Calculated properties

Q: What does DFT-r2SCAN give for intermetallic PdSn2 [Fm-3m]?
A: The density of states at the Fermi level with spin-orbit coupling is 0.36 per eV per atom.

Task: estimate the r²SCAN+rVV10 result for lanthanum cerium iodide (LaCeI4) [P2/m].
Answer: density of states at the Fermi level with spin-orbit coupling 0.76 per eV per atom

Task: estimate the DFT-r2SCAN result for intermetallic Ni2InSn2 [Pmmn].
Answer: density of states at the Fermi level with spin-orbit coupling 0.29 per eV per atom

Task: estimate the DFT-r2SCAN result for TiTa2Ir9 [P4/mmm].
Answer: density of states at the Fermi level with spin-orbit coupling 0.44 per eV per atom and binding energy per atom relative to free atoms (SOC included) 7.19 eV/atom

Task: estimate the DFT-r2SCAN result for BiC2SY4 [P-6m2].
Answer: density of states at the Fermi level with spin-orbit coupling 0.16 per eV per atom

Q: What does DFT-r2SCAN give for intermetallic Sr4PtZn3 [Pmm2]?
A: The density of states at the Fermi level with spin-orbit coupling is 0.65 per eV per atom.

Q: What does DFT-r2SCAN give for yttrium magnesium rhodium antimonide (YMgRh4Sb2) [R-3m]?
A: The density of states at the Fermi level with spin-orbit coupling is 0.52 per eV per atom.

Q: What does DFT-r2SCAN give for Y2MgAu3Zn4 [P-4m2]?
A: The density of states at the Fermi level with spin-orbit coupling is 0.46 per eV per atom.

Q: What does DFT-r2SCAN give for TaMnRuSi [F-43m]?
A: The density of states at the Fermi level with spin-orbit coupling is 0.014 per eV per atom and the binding energy per atom relative to free atoms (SOC included) is 5.85 eV/atom.

Task: estimate the DFT-r2SCAN result for Nb2VW8 [C2/m].
Answer: density of states at the Fermi level with spin-orbit coupling 0.40 per eV per atom and binding energy per atom relative to free atoms (SOC included) 7.15 eV/atom

Task: estimate the DFT-r2SCAN result for intermetallic Ni5IrZn6 [Cmmm].
Answer: density of states at the Fermi level with spin-orbit coupling 0.42 per eV per atom and binding energy per atom relative to free atoms (SOC included) 3.42 eV/atom

Task: estimate the DFT-r2SCAN result for intermetallic MgHf2Sn [P4/mmm].
Answer: density of states at the Fermi level with spin-orbit coupling 0.70 per eV per atom

Task: estimate the DFT-r2SCAN result for YCu2Au4 [I4/mmm].
Answer: density of states at the Fermi level with spin-orbit coupling 0.46 per eV per atom

Task: estimate the DFT-r2SCAN result for Al2Ir2MnNiV2 [P-4m2].
Answer: density of states at the Fermi level with spin-orbit coupling 0.63 per eV per atom and binding energy per atom relative to free atoms (SOC included) 5.22 eV/atom

Task: estimate the DFT-r2SCAN result for CaPt5Si3 [Cmcm].
Answer: density of states at the Fermi level with spin-orbit coupling 0.33 per eV per atom and binding energy per atom relative to free atoms (SOC included) 5.46 eV/atom

Task: estimate the DFT-r2SCAN result for intermetallic ScHf3Zr2 [P-62m].
Answer: density of states at the Fermi level with spin-orbit coupling 0.60 per eV per atom and binding energy per atom relative to free atoms (SOC included) 5.55 eV/atom

Task: estimate the DFT-r2SCAN result for intermetallic La2PtCu3Al4 [P-4m2].
Answer: density of states at the Fermi level with spin-orbit coupling 0.65 per eV per atom and binding energy per atom relative to free atoms (SOC included) 4.48 eV/atom

Q: What does DFT-r2SCAN give for barium iridium platinum germanide (BaIrPtGe2) [I-4m2]?
A: The density of states at the Fermi level with spin-orbit coupling is 0.40 per eV per atom.

Q: What does DFT-r2SCAN give for thallium lead osmium oxide (TlPb2OsO6) [P21/c]?
A: The density of states at the Fermi level with spin-orbit coupling is 0.23 per eV per atom.

Task: estimate the DFT-r2SCAN result for ZrFe4Sn [F-43m].
Answer: density of states at the Fermi level with spin-orbit coupling 1.00 per eV per atom

Q: What does DFT-r2SCAN give for intermetallic Ta2NiIr [P4/mmm]?
A: The density of states at the Fermi level with spin-orbit coupling is 0.72 per eV per atom and the binding energy per atom relative to free atoms (SOC included) is 6.92 eV/atom.

Task: estimate the r²SCAN+rVV10 result for barium copper silver antimonide (Ba2Cu3AgSb4) [P-4m2].
Answer: density of states at the Fermi level with spin-orbit coupling 0.34 per eV per atom

Task: estimate the DFT-r2SCAN result for strontium copper antimonide (Sr3Cu4Sb4) [Immm].
Answer: density of states at the Fermi level with spin-orbit coupling 0.14 per eV per atom

Task: estimate the DFT-r2SCAN result for intermetallic BaIrZnGa2 [P4/mmm].
Answer: density of states at the Fermi level with spin-orbit coupling 0.61 per eV per atom

Q: What does DFT-r2SCAN give for intermetallic Zr4Rh3Au [Imm2]?
A: The density of states at the Fermi level with spin-orbit coupling is 0.79 per eV per atom.

Task: estimate the DFT-r2SCAN result for TaWIr2 [P4/mmm].
Answer: density of states at the Fermi level with spin-orbit coupling 0.63 per eV per atom and binding energy per atom relative to free atoms (SOC included) 7.45 eV/atom

Q: What does r²SCAN+rVV10 give for cesium thallium silver telluride (CsTlAgTe2) [C2/m]?
A: The density of states at the Fermi level with spin-orbit coupling is 0.15 per eV per atom.

Q: What does DFT-r2SCAN give for intermetallic Y2Pt3InAl4 [P-4m2]?
A: The density of states at the Fermi level with spin-orbit coupling is 0.50 per eV per atom.

Task: estimate the DFT-r2SCAN result for intermetallic La2IrSn [Cmcm].
Answer: density of states at the Fermi level with spin-orbit coupling 0.50 per eV per atom

Q: What does DFT-r2SCAN give for gadolinium iridium germanide (GdIrGe2) [Immm]?
A: The density of states at the Fermi level with spin-orbit coupling is 0.32 per eV per atom.

Q: What does DFT-r2SCAN give for intermetallic GdHg [Pm-3m]?
A: The density of states at the Fermi level with spin-orbit coupling is 0.77 per eV per atom.

Q: What does DFT-r2SCAN give for Y2IrPt3Ge4 [P-4m2]?
A: The density of states at the Fermi level with spin-orbit coupling is 0.43 per eV per atom.